DFT results

LiNb2Po4OCl10 [P1] | r2SCAN+rVV10 | unit cell volume 496.3 Å³ | number of atoms in the cell 18
Cu2NbN2Br [P-6m2] | PBEsol | cell volume V (Z = 1) 78.11 Å³ | volume per atom 13.02 Å³
monoclinic CaFe$_{5}$As$_{3}$ [P2$_{1}$/m] | r2SCAN | unit-cell volume (Z = 2) 273.8 Å³
tetragonal FeCo$_{2}$Ga$_{3}$ [P4/mmm] | SevenNet-0 (machine-learned potential) | volume of the conventional unit cell 73.02 Å³ | number of atoms in the cell 6 | volume per atom 12.17 Å³
tetragonal Ag$_{4}$H$_{3}$F [I4/mmm] | SevenNet-0 (machine-learned potential) (remark: doubtful: it relaxed to a cell whose proportions differ from the given one's by over 8%) | unit cell volume 192.3 Å³ | number of atoms in the cell 16
cubic HfRuCoSi [F$\bar{4}$3m] | r2SCAN | conventional cell volume (16 atoms) 222.4 Å³
orthorhombic TiP$_{2}$Se$_{6}$ [Fdd2] | r2SCAN+rVV10 | volume of the unit cell (72 atoms) 2009 Å³
monoclinic GaAlSb$_{2}$ [Cm] | r2SCAN | cell volume 701.4 Å³ | number of formula units Z 6
cubic TiRh$_{2}$Be [Fm$\bar{3}$m] | r2SCAN | volume of the unit cell (Z = 4) 203.4 Å³
orthorhombic CoPd$_{2}$Ni [Pmm2] | MACE-MPA-0 (machine-learned potential) | volume of the conventional unit cell (Z = 1) 53.61 Å³
hexagonal Mg$_{2}$Sc [P6$_{3}$/mmc] | PET-OMAD-S (machine-learned potential) | unit cell volume (6 atoms) 137.7 Å³ | volume per atom 22.96 Å³
orthorhombic RbLiO [Pnma] | PBE | volume of the unit cell 213.0 Å³ | number of atoms in the cell 12